## tetragonal Ca$_2$Ge$_3$PdZn$_4$ (P$\bar{4}$m2, No. 115)
r²SCAN results
Bader partial charge averaged over Ca sites: 1.41 e
Bader partial charge averaged over Pd sites: -0.72 e
Bader partial charge averaged over Zn sites: 0.08 e
Bader partial charge averaged over Ge sites: -0.81 e

## monoclinic AuLa$_2$Si$_2$ (C2/m, No. 12)
r²SCAN results
Bader partial charge averaged over La sites: 1.43 e
Bader partial charge averaged over Au sites: -1.36 e
Bader partial charge averaged over Si sites: -0.75 e

## hexagonal C$_2$Nb$_4$SSi (P$\bar{6}$m2, No. 187)
r²SCAN results
Bader partial charge averaged over Nb sites: 1.48 e
Bader partial charge averaged over Si sites: -0.92 e
Bader partial charge averaged over C sites: -1.86 e
Bader partial charge averaged over S sites: -1.26 e

## BaPd4Bi2 (I4/mcm)
r²SCAN results
Bader partial charge averaged over Ba sites: 1.28 e
Bader partial charge averaged over Pd sites: -0.42 e
Bader partial charge averaged over Bi sites: 0.19 e

## monoclinic Ba$_4$Ir$_3$O$_{12}$Y (C2/m, No. 12)
r²SCAN results
Bader partial charge averaged over Ba sites: 1.62 e
Bader partial charge averaged over Y sites: 2.19 e
Bader partial charge averaged over Ir sites: 1.75 e
Bader partial charge averaged over O sites: -1.16 e

## Au8In2Sn (Immm)
r²SCAN results
Bader partial charge averaged over Au sites: -0.32 e
Bader partial charge averaged over In sites: 0.90 e
Bader partial charge averaged over Sn sites: 0.79 e

## tetragonal Ag$_3$Au$_4$ (I4/mmm, No. 139)
r²SCAN results
Bader partial charge averaged over Ag sites: 0.21 e
Bader partial charge averaged over Au sites: -0.16 e

## orthorhombic Fe$_5$O$_{14}$Sr$_5$ (Pmmm, No. 47)
r2SCAN+U results
Bader partial charge averaged over Sr sites: 1.62 e
Bader partial charge averaged over Fe sites: 1.87 e
Bader partial charge averaged over O sites: -1.25 e

## C20H28CoNa2O26 (P-1)
r2SCAN+U+rVV10 results
Bader partial charge averaged over Na sites: 0.91 e
Bader partial charge averaged over Co sites: 1.49 e
Bader partial charge averaged over H sites: 0.57 e
Bader partial charge averaged over C sites: 0.68 e
Bader partial charge averaged over O sites: -1.26 e

## tetragonal AgI$_4$MnNa (I$\bar{4}$, No. 82)
r2SCAN+U+rVV10 results
Bader partial charge averaged over Na sites: 0.86 e
Bader partial charge averaged over Ag sites: 0.33 e
Bader partial charge averaged over Mn sites: 1.16 e
Bader partial charge averaged over I sites: -0.59 e

## Y2PS (R-3m)
r²SCAN results
Bader partial charge averaged over Y sites: 1.81 e
Bader partial charge averaged over P sites: -2.02 e
Bader partial charge averaged over S sites: -1.59 e

## LiPuHfS4 (Imma)
r²SCAN results
Bader partial charge averaged over Li sites: 0.91 e
Bader partial charge averaged over Pu sites: 1.84 e
Bader partial charge averaged over Hf sites: 2.26 e
Bader partial charge averaged over S sites: -1.25 e